Computed values

Formula; Symmetry; Case; Theory; n_film(193 nm); k_film(193 nm)
KInGaAlS4; C2/c; gap: HSE06, wavelength: 193, period: 100, width: 30, height: 150; r2SCAN with the gap of HSE06, with independent particles; 2.31; 1.47
AlSnNbO6; P42nm; gap: HSE06, wavelength: 193, period: 100, width: 30, height: 150; r2SCAN with the gap of HSE06, with independent particles; 1.86; 1.30
AgCu2TaSe4; P-42m; gap: HSE06, wavelength: 193, period: 100, width: 30, height: 150; r2SCAN with the gap of HSE06, with independent particles; 2.27; 1.10
Ba5Nb4O15; P-3m1; gap: G0W0, wavelength: 193, period: 100, width: 30, height: 150; r2SCAN with the gap of G0W0@r2SCAN, with independent particles; 2.73; 0.91